DFT results

crystal  space group  system  method  remark  result
Na2MgSn2S6  C2/m  -  r²SCAN  -  V/N 22.2 Å3/atom
CuSbS$_{3}$  R$\bar{3}$  for T = 300 K  r2SCAN+rVV10  -  median heat-carrier speed in the most thermally conductive direction 2.8 km s⁻¹; median heat-carrier lifetime in the most thermally conductive direction 35 ps
YCrO$_{3}$  Pnma  for T = 600 K  r2SCAN+U  -  κ$_{L}$ along a in a single 100 nm grain 3.5 W/(m·K); lattice thermal conductivity κ$_{L}$ of an individual 100 nm crystallite along the b axis 3.6 W/(m·K); intragranular κ$_{lat}$ along the c axis (grain size 100 nm) 3.4 W/(m·K)
LuAl$_{3}$C$_{3}$  P6$_{3}$/mmc  -  r²SCAN  -  r2SCAN gap without SOC 0.28 eV
Sr3Al2N4  Pnna  holes  HSE06+SOC  -  thermoelectric power (TEP) at 300 K with doping of 1e+18 per cubic centimetre 715 μV K⁻¹; thermoelectric power (TEP) at 300 K with doping of 1e+19 per cubic centimetre 517 μV K⁻¹; thermoelectric power (TEP) at 300 K with doping of 1e+20 per cubic centimetre 319 μV K⁻¹; thermoelectric power (TEP) at 300 K with doping of 1e+21 per cubic centimetre 124 μV K⁻¹
anhydrite (CaSO$_{4}$)  Cmcm  -  r²SCAN  -  electron Fröhlich parameter α$_{e}$ 2.69; electron polaron binding energy E$_{p}$ 168 meV; polaron mass for electrons 0.91 m0; hole Fröhlich coupling constant 7.86; effective longitudinal optical phonon frequency 60 meV
TbFe4Al8  I4/mmm  -  r²SCAN  -  Tb 5d partial density of states at the Fermi level per eV per Tb atom 0.53; Fe 3d partial density of states at the Fermi level per eV per Fe atom 0.91; Al 3p partial density of states at the Fermi level per eV per Al atom 0.19
BaCuSeF  P4/nmm  (101) surface, ending in Se over CuF  r²SCAN  -  calculated E$_{g}$,surf 1.73 eV
Dy3BeCrS7  P63  at 300 K  r²SCAN  -  κ$_{lat}$ (a axis) 1.5 W/(m·K); lattice thermal conductivity along the b axis 1.5 W/(m·K); κ$_{ph}$ ∥ c 3.3 W/(m·K)
MnGe$_{6}$Se$_{8}$  R$\bar{3}$  -  r2SCAN+rVV10 shifted to the HSE06 gap  -  RI (long-wavelength limit) 4.88; ε$_{inf}$ 23.8; optical constant n at 589 nm 4.29; birefringence Δn at long wavelengths 0.255; optical birefringence at 589 nm 1.416; direct absorption edge (α = 1 μm⁻¹) 0.26 eV
TaNb$_{5}$W$_{2}$(100) slab  I4/mmm  11.4-Å-thick slab  HSE06  doubtful: it includes the strain energy of another functional's geometry  specific surface energy 2.62 J/m²
copper aluminum oxide (01$\bar{1}$2) [R$\bar{3}$m] on a copper gallium oxide (01$\bar{1}$2) [R$\bar{3}$m] substrate  -  -  r2SCAN+rVV10  -  work of separation 2.42 J/m²; minimum distance across the interface d$_{min}$ 1.89 Å; interfacial dipole energy -0.111 eV
La$_{4}$SbSe$_{2}$S  Fmmm  -  MS-B86bl  -  calculated band gap 0.00 eV
C10H12F6FeN4O6S2  P-1  -  r2SCAN+rVV10  -  average QTAIM atomic volume of F 15.1 Å³
TaCoGa$_{2}$  P4/mmm  -  r²SCAN  -  bare Drude plasma energy 4.50 eV; minimum Drude plasma frequency over polarization directions 2.62 eV; first (lowest) plasmon energy 19.13 eV; localised surface plasmon Q factor (−ε$_{1}$/ε$_{2}$) for 633 nm light 0.08; solar absorptance at zero transmittance 42 %; visible transmittance T$_{vis}$ at a film thickness of 10 nm 24 %
ZnCoAl$_{4}$O$_{8}$  F$\bar{4}$3m  -  PBEsol  -  calculated band gap 0.85 eV
Cs$_{2}$Li$_{4}$BiSb  Pmm2  -  r2SCAN+D3(BJ)  doubtful  hole effective mass (harmonic mean over directions) 0.347 m0
P63/mmc Dy(10-10) on Pbca HfO2(010)  -  -  r2SCAN+rVV10  this method failed a lab check: work of separation  work of separation 2.54 J/m²
MgCdSe$_{2}$  P3m1  interstitial hydrogen, growth conditions giving the lowest defect formation energy  r2SCAN+rVV10 with HSE06 band edges  -  formation energy (E$_{F}$ = E$_{g}$/2) 1.59 eV
VNiGe  Pnma  -  r²SCAN  -  V/N 13.2 Å3/atom
carbon(0001) [P6$_{3}$/mmc] on a copper gallium telluride (110) [I$\bar{4}$2d] substrate  -  -  r2SCAN+rVV10  this method failed a lab check: work of separation  work of separation 0.23 J/m²
BaSrTlTaO$_{6}$  F$\bar{4}$3m  -  HSEsol  -  electron effective mass m* 0.37 m0
CsCrVCl6  P312  -  HSE06  -  largest magnitude of the magnetisation integrated over one Cr-centred atomic sphere 2.81 μB; largest magnitude of the magnetisation integrated over one V-centred atomic sphere 2.48 μB
orthorhombic OsB2  Pmmn  -  r²SCAN  -  N(E$_{F}$) with SOC 0.18 per eV per atom; binding energy per atom relative to free atoms (SOC included) 6.94 eV atom⁻¹
Li$_{6}$Cu$_{2}$In  Immm  -  r²SCAN  -  calculated band gap 0.00 eV
LiSrRhF$_{6}$  P312  -  PET-MAD-S 1.6 (machine-learned potential)  -  C$_{44}$ 39.31 GPa; Voigt-Reuss-Hill Poisson ratio ν$_{VRH}$ 0.316; longitudinal sound velocity v$_{l}$ (polycrystalline) 4.758 km s⁻¹; transverse sound velocity v$_{t}$ of the polycrystalline aggregate 2.467 km s⁻¹; elastic Debye temperature θ$_{D}$ 342.4 K
Ca4Ag2AuIn  R-3m  -  r²SCAN  -  ρλ along the worst axis 25.4 ×10⁻¹⁶ Ω m²
BaBe$_{13}$  Fm$\bar{3}$c  -  r²SCAN  -  bulk modulus 89 GPa
Sr$_{4}$AsP  Cmcm  -  PET-OMAD-S (machine-learned potential)  without LO-TO splitting  highest phonon wavenumber at q = 0 (without LO–TO splitting) 215 cm^-1
cristobalite-type PON  I2$_{1}$2$_{1}$2$_{1}$  -  r²SCAN  -  K/G 0.97; longitudinal elastic wave velocity (v$_{l}$) 7.12 km s⁻¹; speed of sound (transverse waves) 4.69 km s⁻¹; Debye sound velocity v$_{D}$ 5.14 km s⁻¹; Θ$_{D}$ 660 K; minimum lattice thermal conductivity κ$_{min}$ 1.7 W/(m·K)
Ra$_{2}$SmBiO$_{6}$  Fm$\bar{3}$m  -  r²SCAN  -  heat of formation -2.57 eV atom⁻¹
BiNiO(AsO$_{4}$)  P$\bar{1}$  -  r2SCAN+U  -  electron effective mass m$_{n}$* (density of states) 1.8 m0; effective density of states at the conduction band edge at 300 K 6e+19 cm^-3; E(next same-spin CB) − E(lowest CB) 0.15 eV; hole effective mass m$_{h}$* 4.2 m0; effective hole mass for density of states calculations 6.7 m0; valence-band effective DOS at 300 K 4.4e+20 cm^-3